With r2SCAN, we obtain for monoclinic Be2B2O5 (Cm) a bulk modulus B0 of 186 GPa. Calculations on As_{i} in cubic Al4Sb3As (P-43m) with r2SCAN+rVV10 with HSE06 band edges (remark: further charges may be stable) yield an ε(+1/-1) − Ev of 0.68 eV and an Ec − ε(+1/-1) of 0.74 eV. With PBEsol, we obtain for MoGe2 (P6222) a bulk modulus B0 of 179 GPa. With r2SCAN, we obtain for NbIrAuZn (P4mm) an absorption cross section per unit volume of a small sphere in water from 400 to 700 nm of 13 μm²/μm³ and an absorption cross section per unit volume of a small sphere in water from 700 to 1350 nm of 4.7 μm²/μm³.